First-principles data

Compound & Space group & Method & Remark & Result \\
\hline
LiI & P63mc & r²SCAN+rVV10 & - & total spin moment 0.00 μB/formula unit \\
ilmenite CdTiO$_{3}$ & - & r²SCAN+U+rVV10 & - & magnetic moment 0.00 μB/formula unit \\
Ba1 Mo1 O8 V2 & No. 164 & MS2 & another spin order may be lower & total magnetic moment 2.00 μB per formula unit \\
FeCd11As24 & C222 & r²SCAN+rVV10 & - & net moment per formula unit 0.00 μB \\
Ce3 Mn1 Na4 Se8 & No. 166 & r²SCAN+rVV10 & - & magnetic moment 7.00 μB per formula unit \\
RbAu3Br4 & C2/m & r²SCAN+rVV10 & - & magnetic moment per formula unit 0.00 μB \\
Ce2PAs & R-3m & PBEsol & another spin order may be lower & net moment 0.94 μB/formula unit \\
Cr1 Cu1 S4 V1 & No. 74 & r2SCAN & - & net magnetic moment 4.05 μB per formula unit \\
Eu1 O3 Ti1 & No. 221 & r²SCAN+rVV10 & other calculations of this phase find no net moment & magnetic moment 6.94 μB per formula unit \\
Ca4TlN & Cmcm & r²SCAN+rVV10 & - & total spin moment 0.23 μB per formula unit \\
Zr2Ni3Al5 & Cmc21 & r2SCAN & - & magnetic moment per formula unit 0.00 μB \\
F6 Fe1 Y1 & No. 225 & TASK & other calculations of this phase find no net moment & magnetic moment 5.00 μB per formula unit \\
Ca1 Ni2 O4 & No. 141 & r²SCAN+U & - & net magnetic moment 2.00 μB/formula unit \\
L12 Fe3Ga & Pm-3m & r2SCAN & - & net moment m per formula unit 7.22 μ_B \\
F12 H2 Na2 O2 P2 & No. 2 & r²SCAN+rVV10 & - & magnetic moment per formula unit 0.00 μB \\
TiCoS2 & P-31m & r2SCAN & another spin order may be lower & magnetic moment 3.0 μB/formula unit \\
C2 Co1 Ni1 & No. 123 & AM05 & another spin order may be lower & net magnetic moment 0.89 μB per formula unit \\
Br2 Eu1 & No. 225 & r²SCAN+rVV10 & - & net magnetic moment 7.00 μB per formula unit \\
Y2(CO3)3 & Amm2 & r2SCAN & - & total moment μ$_{tot}$ 0.00 μB per formula unit \\
Cd4 Ga2 Hg1 Se8 & No. 119 & r²SCAN+rVV10 & - & total spin moment 0.00 μB/formula unit \\
Lu5 Si4 & No. 14 & r2SCAN & - & total magnetic moment 0.29 μB per formula unit \\
Cu1 Pt2 & No. 164 & r²SCAN+D4 & - & net moment per formula unit 0.00 μB \\
ScVCu4Zn2 & P4/mmm & r2SCAN & - & total magnetic moment 0.00 μB/formula unit \\
Nb5 Sn2 V1 & No. 115 & r2SCAN & - & net moment per formula unit 0.00 μB \\
BaBiO2Cl & P-4m2 & r²SCAN+rVV10 & - & net moment m per formula unit 0.00 μ_B \\
In2 S5 Sn2 & No. 59 & r²SCAN+rVV10 & - & magnetic moment per formula unit 0.00 μB \\
LuAg2FeO4 & C2/m & WC & another spin order may be lower & net moment m per formula unit 4.95 μ_B \\
Al4 Co2 Ga1 Zr1 & No. 139 & r2SCAN & - & total spin moment 0.44 μB/formula unit \\
Tl2SrSb4Si4O20 & P-31m & rev-vdW-DF2 & - & magnetic moment per formula unit 0.00 μB \\
Cr7 N1 & No. 139 & r2SCAN & - & magnetic moment 0.00 μB/formula unit \\
Al12 O21 Sr8 Te2 & No. 8 & r2SCAN & - & magnetic moment per formula unit 0.00 μB \\
Y11RuF36 & P1 & r²SCAN0 & the magnetic order is undecided & magnetic moment per formula unit 5.00 μB \\